1. monoclinic GeNaSe2 (P2/m, monoclinic): r2SCAN+rVV10 electron effective mass mn* (density of states) 0.24 m₀, effective density of states for electrons at T = 300 K 2.9e+18 cm^-3, energy offset of the second conduction band from the first 0.85 eV, hole effective mass 0.75 m₀, hole density-of-states effective mass 2.7 m₀, VB effective density of states at 300 K 1.1e+20 cm^-3
2. triclinic Cr3NiO24P6Te2 (P1, triclinic): r2SCAN+U electron effective mass mn* (density of states) 14 m₀, effective density of states for electrons at T = 300 K 1.4e+21 cm^-3, energy difference from the first conduction band to the next with the same spin 0.56 eV, energy offset to the CBM of the other spin channel 0.28 eV, hole effective mass 28 m₀, hole density-of-states effective mass 7.6 m₀
3. Sr(N3)Br (P21/m): r²SCAN electron effective mass mn* (density of states) 1.2 m₀, effective density of states for electrons at T = 300 K 3.4e+19 cm^-3, energy offset of the second conduction band from the first 0.09 eV, hole effective mass 1.9 m₀, hole density-of-states effective mass 5.9 m₀, VB effective density of states at 300 K 3.6e+20 cm^-3
4. Li2CoP2O7 (C2/c): r2SCAN+U electron effective mass mn* (density of states) 36 m₀, effective density of states for electrons at T = 300 K 5.5e+21 cm^-3, energy difference from the first conduction band to the next with the same spin 0.06 eV, hole effective mass 16 m₀, hole density-of-states effective mass 12 m₀, VB effective density of states at 300 K 1.1e+21 cm^-3
5. Na2SnTeO6 (P21/c): r²SCAN electron effective mass mn* (density of states) 0.49 m₀, effective density of states for electrons at T = 300 K 8.6e+18 cm^-3, energy offset of the second conduction band from the first 2.43 eV, hole effective mass 4.5 m₀, hole density-of-states effective mass 7.2 m₀, VB effective density of states at 300 K 4.8e+20 cm^-3
6. Cs3Nd2SmS6 (C2/m): r2SCAN+rVV10 electron effective mass mn* (density of states) 1.2 m₀, effective density of states for electrons at T = 300 K 3.4e+19 cm^-3, energy offset of the second conduction band from the first 0.53 eV, hole effective mass 1.1 m₀, hole density-of-states effective mass 2.0 m₀, VB effective density of states at 300 K 7e+19 cm^-3
7. Mn2VO5 (C2/c): r2SCAN+U electron effective mass mn* (density of states) 1.3 m₀, effective density of states for electrons at T = 300 K 3.6e+19 cm^-3, energy difference from the first conduction band to the next with the same spin 1.32 eV, hole effective mass 3.0 m₀, hole density-of-states effective mass 5.4 m₀, VB effective density of states at 300 K 3.2e+20 cm^-3
8. monoclinic Cr2MnNa3O6 (C2/m, monoclinic): r2SCAN+U electron effective mass mn* (density of states) 13 m₀, effective density of states for electrons at T = 300 K 1.2e+21 cm^-3, energy difference from the first conduction band to the next with the same spin 1.46 eV, hole effective mass 21 m₀, hole density-of-states effective mass 16 m₀, VB effective density of states at 300 K 1.7e+21 cm^-3
9. triclinic C22H20N6O10Zn (P-1, triclinic): r2SCAN+rVV10 electron effective mass mn* (density of states) 2.5 m₀, effective density of states for electrons at T = 300 K 9.7e+19 cm^-3, energy offset of the second conduction band from the first 0.74 eV, hole effective mass 2.6 m₀, hole density-of-states effective mass 3.7 m₀, VB effective density of states at 300 K 1.8e+20 cm^-3
10. zabuyelite (lithium carbonate): r²SCAN electron effective mass mn* (density of states) 3.2 m₀, effective density of states for electrons at T = 300 K 1.4e+20 cm^-3, energy offset of the second conduction band from the first 0.65 eV, hole effective mass 7.1 m₀, hole density-of-states effective mass 16 m₀, VB effective density of states at 300 K 1.7e+21 cm^-3
11. monoclinic C3H9N9O (P21, monoclinic): r2SCAN+rVV10 electron effective mass mn* (density of states) 8.0 m₀, effective density of states for electrons at T = 300 K 5.7e+20 cm^-3, energy offset of the second conduction band from the first 0.00 eV, hole effective mass 11 m₀, hole density-of-states effective mass 18 m₀, VB effective density of states at 300 K 1.9e+21 cm^-3
12. orthorhombic cesium nitrate (Pmmn, orthorhombic): r²SCAN electron effective mass mn* (density of states) 3.2 m₀, effective density of states for electrons at T = 300 K 1.4e+20 cm^-3, energy offset of the second conduction band from the first 0.42 eV, hole effective mass 8.0 m₀, hole density-of-states effective mass 9.5 m₀, VB effective density of states at 300 K 7.4e+20 cm^-3
13. hexagonal H7LiMg2Ru (P63/mmc, hexagonal): r²SCAN electron effective mass mn* (density of states) 1.8 m₀, effective density of states for electrons at T = 300 K 6e+19 cm^-3, energy offset of the second conduction band from the first 0.47 eV, hole effective mass 5.9 m₀, hole density-of-states effective mass 10 m₀, VB effective density of states at 300 K 8.2e+20 cm^-3
14. triclinic C17H13NO5 (P-1, triclinic): r2SCAN+rVV10 electron effective mass mn* (density of states) 10 m₀, effective density of states for electrons at T = 300 K 8.3e+20 cm^-3, energy offset of the second conduction band from the first 0.20 eV, hole effective mass 17 m₀, hole density-of-states effective mass 10 m₀, VB effective density of states at 300 K 8e+20 cm^-3
15. rhombohedral Ca3Lu4O9 (R3, rhombohedral): r²SCAN electron effective mass mn* (density of states) 0.44 m₀, effective density of states for electrons at T = 300 K 7.2e+18 cm^-3, energy offset of the second conduction band from the first 1.18 eV, hole effective mass 2.5 m₀, hole density-of-states effective mass 4.1 m₀, VB effective density of states at 300 K 2.1e+20 cm^-3
16. tetragonal FeGeO4Zn (P4122, tetragonal): r2SCAN+U electron effective mass mn* (density of states) 0.31 m₀, effective density of states for electrons at T = 300 K 4.4e+18 cm^-3, energy difference from the first conduction band to the next with the same spin 1.66 eV, hole effective mass 7.2 m₀, hole density-of-states effective mass 5.7 m₀, VB effective density of states at 300 K 3.4e+20 cm^-3
17. BaCuTiS3 (Cmcm): r²SCAN electron effective mass mn* (density of states) 1.6 m₀, effective density of states for electrons at T = 300 K 4.9e+19 cm^-3, energy difference from the first conduction band to the next with the same spin 0.28 eV, energy offset to the CBM of the other spin channel 0.33 eV, hole effective mass 3.8 m₀, hole density-of-states effective mass 7.3 m₀
18. trigonal Br8Mn2RbTl (P-3, trigonal): r2SCAN+U+rVV10 electron effective mass mn* (density of states) 0.57 m₀, effective density of states for electrons at T = 300 K 1.1e+19 cm^-3, energy difference from the first conduction band to the next with the same spin 0.19 eV, hole effective mass 14 m₀, hole density-of-states effective mass 9.3 m₀, VB effective density of states at 300 K 7.1e+20 cm^-3
19. monoclinic AsAuO4Pb (P2/c, monoclinic): r²SCAN electron effective mass mn* (density of states) 0.79 m₀, effective density of states for electrons at T = 300 K 1.8e+19 cm^-3, energy offset of the second conduction band from the first 0.53 eV, hole effective mass 0.56 m₀, hole density-of-states effective mass 1.4 m₀, VB effective density of states at 300 K 4.1e+19 cm^-3
20. Ba2LaFeO5 (P21/c): r2SCAN+U electron effective mass mn* (density of states) 11 m₀, effective density of states for electrons at T = 300 K 9.5e+20 cm^-3, energy difference from the first conduction band to the next with the same spin 0.00 eV, hole effective mass 4.8 m₀, hole density-of-states effective mass 5.7 m₀, VB effective density of states at 300 K 3.4e+20 cm^-3
21. orthorhombic Ag4Br3Cl (Pmmn, orthorhombic): r2SCAN+rVV10 electron effective mass mn* (density of states) 0.26 m₀, effective density of states for electrons at T = 300 K 3.2e+18 cm^-3, energy offset of the second conduction band from the first 1.29 eV, hole effective mass 1.0 m₀, hole density-of-states effective mass 3.0 m₀, VB effective density of states at 300 K 1.3e+20 cm^-3
22. triclinic K2AgCr2O8·2H2O (P-1, triclinic): r²SCAN electron effective mass mn* (density of states) 17 m₀, effective density of states for electrons at T = 300 K 1.8e+21 cm^-3, energy difference from the first conduction band to the next with the same spin 1.55 eV, hole effective mass 50 m₀, hole density-of-states effective mass 17 m₀, VB effective density of states at 300 K 1.7e+21 cm^-3
23. NaUO(PO4) (C2/c): r2SCAN+U electron effective mass mn* (density of states) 11 m₀, effective density of states for electrons at T = 300 K 9.3e+20 cm^-3, energy difference from the first conduction band to the next with the same spin 0.03 eV, hole density-of-states effective mass 26 m₀, VB effective density of states at 300 K 3.3e+21 cm^-3, spacing between the uppermost valence band and the next one of like spin 0.09 eV
24. triclinic Co(C2H8N2)(C2O4) (P-1, triclinic): r2SCAN+rVV10 electron effective mass mn* (density of states) 31 m₀, effective density of states for electrons at T = 300 K 4.2e+21 cm^-3, energy difference from the first conduction band to the next with the same spin 0.08 eV, hole effective mass 38 m₀, in-plane hole effective mass 26 m₀, hole density-of-states effective mass 24 m₀
25. K2Co(SeO4)2·6H2O Tutton's salt: r2SCAN+U electron effective mass mn* (density of states) 0.50 m₀, effective density of states for electrons at T = 300 K 8.9e+18 cm^-3, energy difference from the first conduction band to the next with the same spin 0.16 eV, energy offset to the CBM of the other spin channel 0.02 eV, hole density-of-states effective mass 20 m₀, VB effective density of states at 300 K 2.3e+21 cm^-3
26. K3NpO2F5 (I41/a): r²SCAN electron effective mass mn* (density of states) 33 m₀, effective density of states for electrons at T = 300 K 4.8e+21 cm^-3, energy difference from the first conduction band to the next with the same spin 0.00 eV, energy offset to the CBM of the other spin channel 0.18 eV, hole density-of-states effective mass 34 m₀, VB effective density of states at 300 K 5e+21 cm^-3
27. monoclinic Ac2CdO6Zr (P21/c, monoclinic): r²SCAN electron effective mass mn* (density of states) 0.40 m₀, effective density of states for electrons at T = 300 K 6.4e+18 cm^-3, energy offset of the second conduction band from the first 0.36 eV, hole effective mass 1.4 m₀, hole density-of-states effective mass 1.5 m₀, VB effective density of states at 300 K 4.8e+19 cm^-3
28. Na3P3O6N3H3·H2O (C2): r²SCAN electron effective mass mn* (density of states) 0.53 m₀, effective density of states for electrons at T = 300 K 9.6e+18 cm^-3, energy offset of the second conduction band from the first 1.38 eV, hole effective mass 22 m₀, hole density-of-states effective mass 14 m₀, VB effective density of states at 300 K 1.3e+21 cm^-3
29. rhombohedral B2Cs2O6Th (R-3m, rhombohedral): r²SCAN electron effective mass mn* (density of states) 1.2 m₀, effective density of states for electrons at T = 300 K 3.2e+19 cm^-3, energy offset of the second conduction band from the first 0.00 eV, hole effective mass 3.1 m₀, hole density-of-states effective mass 4.8 m₀, VB effective density of states at 300 K 2.6e+20 cm^-3
30. K2MgSi4O10 (P-1): r²SCAN electron effective mass mn* (density of states) 0.51 m₀, effective density of states for electrons at T = 300 K 9.2e+18 cm^-3, energy offset of the second conduction band from the first 1.68 eV, hole effective mass 18 m₀, hole density-of-states effective mass 13 m₀, VB effective density of states at 300 K 1.2e+21 cm^-3
31. orthorhombic BaCuLaS3 (Pnma, orthorhombic): r²SCAN electron effective mass mn* (density of states) 0.70 m₀, effective density of states for electrons at T = 300 K 1.5e+19 cm^-3, energy offset of the second conduction band from the first 0.13 eV, hole effective mass 2.5 m₀, hole density-of-states effective mass 2.4 m₀, VB effective density of states at 300 K 9.1e+19 cm^-3
32. monoclinic Cl6PbTc (C2/m, monoclinic): r2SCAN+rVV10 electron effective mass mn* (density of states) 7.2 m₀, effective density of states for electrons at T = 300 K 4.8e+20 cm^-3, energy difference from the first conduction band to the next with the same spin 0.00 eV, hole effective mass 1.8 m₀, hole density-of-states effective mass 4.2 m₀, VB effective density of states at 300 K 2.2e+20 cm^-3